tetragonal LiSrO₂ (space group P4/mmm) was studied in MACE-MPA-0 (machine-learned potential), where its unit cell volume equals 55.16 Å³ and its number of formula units Z equals 1. Within DFT (PBE), trigonal CaBaSi₄ (space group P3̄m1) is found to have a unit cell volume of 140.3 Å³ and a number of atoms in the cell of 6. Within r²SCAN+rVV10, CdSb2 (space group I4122) is found to have a unit cell volume of 377.3 Å³ and a number of atoms in the cell of 12. Within vdW-DF3-opt1, tetragonal AlAg₂F₅ (space group I4mm) (remark: doubtful: this method may have relaxed the cell to another structure than the given one) is found to have a unit cell volume (Z = 2) of 216.8 Å³. orthorhombic Ag₂PS₃ (silver hexathiohypodiphosphate) (space group Imm2) was studied in MACE-MPA-0 (machine-learned potential), where its unit cell volume (12 atoms) equals 260.7 Å³. Within PET-MAD-S 1.6 (machine-learned potential), B2CV6 (space group R-3) is found to have a unit cell volume (hexagonal axes) of 301.6 Å³ and a number of atoms in the cell of 27. Within hybrid DFT (HSE06), La4Ir4NiPd (space group C2/m) is found to have a unit cell volume of 425.8 Å³ and a number of formula units Z of 2. orthorhombic SbBr₃ (antimony(III) bromide) (space group Pnma) was studied in HSE06+D3, where its unit cell volume (Z = 4) equals 512.2 Å³ and its volume per atom equals 32.01 Å³. Within HISS, orthorhombic AgCu₃Cs₄ (space group Pmm2) is found to have a unit cell volume of 348.7 Å³, a number of formula units Z of 1 and a volume per atom of 43.59 Å³. Within DFT (PBEsol), rhombohedral SnNa₂GeI₆ (space group R3) is found to have a unit cell volume (hexagonal axes) of 1115 Å³ and a number of formula units Z of 3. monoclinic PbMgCs₂Se₃S (space group Cm) was studied in hybrid DFT (HSE06), where its unit cell volume equals 539.5 Å³ and its number of atoms in the cell equals 16. hexagonal SnAgLu (space group P6̄2m) was studied in DFT (r2SCAN), where its unit cell volume equals 202.6 Å³ and its number of formula units Z equals 3. Within DFT (r2SCAN), monoclinic Zn₆Au₃Ru (space group P2₁/m) is found to have a unit cell volume (Z = 2) of 297.4 Å³. Within rev-vdW-DF2, hexagonal MoSeTe (space group P6₃mc) is found to have a unit cell volume (6 atoms) of 142.5 Å³. monoclinic GaBa₄LiSb₄ (space group P2₁) was studied in r²SCAN+rVV10, where its unit cell volume (Z = 2) equals 741.4 Å³ and its volume per atom equals 37.07 Å³. Within hybrid DFT (HSE06), orthorhombic Sn₄Se₃S (space group Pmn2₁) is found to have a unit cell volume of 459.4 Å³ and a number of formula units Z of 2.